Simulation summary

- H5MgRb3 (#140): GGA-PBE unit-cell volume (Z = 4) 787.3 Å³
- INa2O6Sc (#148): r²SCAN+D3(BJ) unit cell volume (hexagonal axes, Z = 3) 345.6 Å³
- Cs3NiO6 (#1): r²SCAN+U volume of the conventional unit cell 459.6 Å³, number of formula units Z 2
- AuCuIn2Pb4 (#156): GGA-PBEsol unit cell volume (8 atoms) 209.4 Å³
- Ba4SrSn5O15 (P4/mmm): r²SCAN conventional cell volume 350.1 Å³, number of formula units Z 1
- rutile HfO2: HSE06 conventional cell volume 75.49 Å³, number of atoms in the cell 6, volume per atom 12.58 Å³
- AuBiCaSe3 (#11): GGA-PBEsol unit cell volume 294.9 Å³, number of formula units Z 2
- CaCu6Si2 (#123): GGA-PBEsol unit cell volume 124.3 Å³, number of atoms in the cell 9, volume per atom 13.82 Å³
- ordered Sn0.25Ge0.375Si0.375 (#6): r²SCAN unit cell volume (8 atoms) 196.5 Å³
- Sc2Te (#129): r²SCAN+rVV10 volume of the conventional unit cell 135.5 Å³, number of atoms in the cell 6, volume per atom 22.59 Å³
- AgBr3ClCs2Li (#99): GGA-PBEsol cell volume (Z = 1) 260.6 Å³
- PdTe5 (P-3m1): r²SCAN+rVV10 cell volume 334.3 Å³, number of atoms in the cell 12
- Al2CdS4 (#160): GGA-PBE unit cell volume (hexagonal axes) 842.9 Å³, number of atoms in the cell 42
- D019 AlTi3: EAM (force field) conventional cell volume (Z = 2) 142.4 Å³
- hexagonal WC (P-6m2): GGA-PBEsol unit cell volume 20.57 Å³, number of atoms in the cell 2
- Hf2Si4TaV (#47): PET-OMAD-S (machine-learned potential) cell volume 125.1 Å³, number of atoms in the cell 8, volume per atom 15.63 Å³
- La2Mg5Zn3 (#5): GGA-PBEsol cell volume 470.1 Å³, number of formula units Z 2, volume per atom 23.50 Å³
- In2SeTe (#1): HSE06+D3(BJ) unit cell volume 109.8 Å³, number of formula units Z 1
- Al2AsGaP2 (#44): GGA-PBEsol unit cell volume 253.6 Å³, number of atoms in the cell 12, volume per atom 21.14 Å³
- BaIr2Sr (#26): PET-OMAD-S (machine-learned potential) conventional cell volume 228.2 Å³, number of formula units Z 2
- BaGeSr (#216): HSE12 volume of the conventional unit cell (Z = 4) 488.2 Å³
- ordered FeAs0.5P0.5 (#11): GGA-PBEsol cell volume V (8 atoms) 95.20 Å³
- Br10I2Na3Y3 (#10): GGA-PBE conventional cell volume 867.4 Å³, number of atoms in the cell 18
- Bi3SbSe3Te3 (#8): PBE+D3(BJ) conventional cell volume 608.3 Å³, number of formula units Z 2, volume per atom 30.42 Å³